r2SCAN predicts that tetragonal LaCu3Si in I4mm, #107 has a g(E_F) of 0.60 per eV per atom.